Q: What does rev-vdW-DF2 give for C2PbSi2Sn [P3m1]?
A: The unit cell volume (6 atoms) is 101.2 Å³.

Task: estimate the r2SCAN+rVV10 result for AlCuHg2Te4 [I-42m].
Answer: unit cell volume (Z = 2) 490.2 Å³

Q: What does PBE+D3(BJ) give for AsFRe [P-6m2]?
A: The unit cell volume is 87.98 Å³ and the number of formula units Z is 2.

Q: What does DFT-LDA give for Ge2HfMo2Zr [I4mm]?
A: The unit cell volume is 201.0 Å³ and the number of formula units Z is 2.

Task: estimate the GGA-PBEsol result for CdHgSTe [P4/mmm].
Answer: unit cell volume (4 atoms) 95.02 Å³ and volume per atom 23.76 Å³

Task: estimate the r2SCAN+U result for F8Li2Ni3 [Pmna].
Answer: unit cell volume 287.6 Å³ and number of formula units Z 2

Task: estimate the r²SCAN result for InLi2Te2 [P-3m1].
Answer: unit cell volume 131.3 Å³ and number of formula units Z 1

Task: estimate the GGA-PBEsol result for Cs2ZnTiTe4 [I-42m].
Answer: unit cell volume 564.8 Å³, number of formula units Z 2 and volume per atom 35.30 Å³

Q: What does r²SCAN give for CSi3 [P3m1]?
A: The unit cell volume (12 atoms) is 177.0 Å³.

Task: estimate the PET-MAD-S 1.6+D3(BJ) (machine-learned potential) result for S [P3221].
Answer: unit cell volume 74.94 Å³ and number of atoms in the cell 3

Q: What does r²SCAN give for FeNpSi2 [P21/m]?
A: The unit cell volume (8 atoms) is 132.1 Å³.

Task: estimate the r²SCAN result for Co4Mo3NbSi4 [C2].
Answer: unit cell volume (24 atoms) 295.2 Å³ and volume per atom 12.30 Å³

Q: What does N12 give for OPSc2 [R-3m]?
A: The unit cell volume (hexagonal axes) is 166.5 Å³ and the number of atoms in the cell is 12.

Task: estimate the GGA-PBE result for TaB2 [P63/mmc].
Answer: unit cell volume (Z = 4) 118.0 Å³ and volume per atom 9.837 Å³

Task: estimate the r²SCAN result for KZnGaCl4 [Pnma].
Answer: unit cell volume (Z = 4) 817.0 Å³

Task: estimate the PET-OMAD-S (machine-learned potential) result for AlGa4Sr [P6/mmm].
Answer: unit cell volume 120.8 Å³ and number of formula units Z 1

Q: What does vdW-DF3-opt2 give for kagome Fe3Sn2?
A: The unit cell volume (hexagonal axes, Z = 6) is 474.3 Å³.

Q: What does r2SCAN+rVV10 give for Ga4HgSb4Te [R3m]?
A: The unit cell volume (hexagonal axes) is 888.6 Å³ and the number of atoms in the cell is 30.

Q: What does r²SCAN give for Ag2C2KNaO6 [Cm]?
A: The unit cell volume is 326.4 Å³, the number of formula units Z is 2 and the volume per atom is 13.60 Å³.

Q: What does GGA-PBEsol give for zinc blende ZnS?
A: The unit cell volume is 153.7 Å³ and the number of atoms in the cell is 8.

Q: What does r²SCAN give for HfTi2SiO8 [Imm2]?
A: The unit cell volume (24 atoms) is 246.2 Å³ and the volume per atom is 10.26 Å³.

Task: estimate the PET-OMat-S (machine-learned potential) result for Hf3VMoC5 [Cm].
Answer: unit cell volume 227.5 Å³, number of atoms in the cell 20 and volume per atom 11.37 Å³

Task: estimate the r²SCAN result for Nd2Zr2O7 (neodymium zirconate) [Fd-3m].
Answer: unit cell volume 1227 Å³ and number of formula units Z 8

Task: estimate the r2SCAN+U result for Li3FeF6 (lithium hexafluoroferrate(III)) [P-31c].
Answer: unit cell volume (20 atoms) 206.0 Å³ and volume per atom 10.30 Å³

Q: What does r2SCAN+rVV10 give for AuBaSSe2Y [Cmcm]?
A: The unit cell volume (24 atoms) is 607.2 Å³.

Task: estimate the optB86b-vdW result for AlGaS2Se [R-3m].
Answer: unit cell volume (hexagonal axes, 30 atoms) 639.0 Å³

Task: estimate the r²SCAN result for Fe5Mn3 [Pmm2].
Answer: unit cell volume (8 atoms) 101.4 Å³ and volume per atom 12.68 Å³

Q: What does WC give for FeNb6Pd [Pm-3]?
A: The unit cell volume (8 atoms) is 131.4 Å³.

Task: estimate the GGA-PBE result for B2CuNaTe4 [I422].
Answer: unit cell volume (Z = 2) 374.6 Å³ and volume per atom 23.41 Å³

Task: estimate the DFT-LDA result for MgCo2B2 [I4/mmm].
Answer: unit cell volume 93.12 Å³ and number of atoms in the cell 10

Task: estimate the optB86b-vdW result for PbI4 (lead tetraiodide) [I-42m].
Answer: unit cell volume (10 atoms) 439.2 Å³

Q: What does r²SCAN give for F9Ir2Ni [P321]?
A: The unit cell volume is 153.0 Å³ and the number of atoms in the cell is 12.